Simulation summary

r2SCAN meta-GGA run on Al₄ZrTi₂O₁₂ (R3̄), -1.5% uniaxial strain along [11-20] finished: avg. transverse strain εT = 0.459 %
r2SCAN meta-GGA run on Cs₃AgTe (P6₃/m), -0.5% uniaxial strain along [0001] finished: avg. transverse strain εT = 0.110 %
HSE06 hybrid DFT run on zircon-type hafnium silicate, -1% uniaxial strain along [001] finished: avg. transverse strain εT = 0.303 %
r2SCAN meta-GGA run on RhCu₂In (P4/mmm), +2.4% uniaxial strain along [001] finished: avg. transverse strain εT = -0.713 %
HSE06 hybrid DFT run on chalcopyrite AgGaS2 (I-42d), +1.2% uniaxial strain along [110] finished: avg. transverse strain εT = -0.418 %
HSE06 hybrid DFT run on Rb₂TiBrCl₅ (I4mm), +0.75% uniaxial strain along [110] finished: avg. transverse strain εT = -0.274 %